DFT results

Na3BO3 (R-3c) | DFT-r2SCAN | net magnetic moment: 0.00 μB per formula unit
CsTl2NpBr8 (P2/m) | r²SCAN+rVV10 | net magnetic moment: 0.00 μB per formula unit
Zr2CSe MAX phase | r²SCAN+rVV10 | net magnetic moment: 0.00 μB per formula unit
W2CuAl5 (P-4m2) | DFT-r2SCAN | net magnetic moment: 0.00 μB per formula unit
perovskite MnTiO3 | r²SCAN+U | net magnetic moment: 0.00 μB per formula unit
Co3InC (Pm-3m) | DFT-r2SCAN | net magnetic moment: 3.0 μB per formula unit
PbBi11F36 (C2) | r²SCAN0 (remark: the magnetic order is undecided) | net magnetic moment: 1.00 μB per formula unit
CoAg (R-3m) | DFT-PBEsol (remark: another spin order may be lower) | net magnetic moment: 1.70 μB per formula unit
LiMn3Cr2O8 (Cm) | r²SCAN+U (remark: the magnetic order is undecided) | net magnetic moment: 8.00 μB per formula unit
CaRu6P4 (P-6m2) | DFT-r2SCAN | net magnetic moment: 0.00 μB per formula unit
CrRu2In (R-3m) | DFT-PBEsol (remark: not the ground state) | net magnetic moment: 0.00 μB per formula unit
MnNi7 (P4/mmm) | DFT-r2SCAN | net magnetic moment: 4.07 μB per formula unit
MnFePt3Ni3 (P4mm) | rSCAN (remark: another spin order may be lower) | net magnetic moment: 10.37 μB per formula unit
Ni2B (I4/mcm) | DFT-r2SCAN | net magnetic moment: 0.00 μB per formula unit
TaMnNi2 (I4/mmm) | DFT-r2SCAN | net magnetic moment: 2.93 μB per formula unit
Ag2C6H3O4SBr·H2O (P21/c) | r²SCAN+rVV10 | net magnetic moment: 0.00 μB per formula unit